formula & symmetry & functional & result \\
\hline
rhombohedral Pd$_{3}$Pt$_{5}$ & R$\bar{3}$m & DFT (r2SCAN) & unit cell volume (hexagonal axes, Z = 3) 363.7 Å³; volume per atom 15.15 Å³ \\
orthorhombic GeSi$_{2}$Ti$_{5}$ & Cmcm & DFT (r2SCAN) & cell volume 497.9 Å³; number of atoms in the cell 32 \\
tetragonal BaO$_{6}$ScSrTa & P4/nmm & DFT-PBEsol & unit-cell volume 267.6 Å³; number of formula units Z 2 \\
trigonal Br$_{6}$HfKNa & P$\bar{3}$1c & r²SCAN+rVV10 & unit cell volume (18 atoms) 603.9 Å³ \\